hybrid DFT (HSE06) predicts that NiAl2O4 [#74] has a volume per atom of 9.2 A^3/atom.